Calculated properties

SrNi2Al9 (I4_1/amd) by r²SCAN → plasma energy 3.28 eV, rms Fermi velocity ⟨v_F²⟩^(1/2) 4.25 ×10⁵ m/s, λ × ρ0 21.6 ×10⁻¹⁶ Ω m², lowest plasma frequency ωp 2.78 eV, ωp,max 4.10 eV, product of resistivity and electron mean free path along the most favourable axis 15.3 ×10⁻¹⁶ Ω m²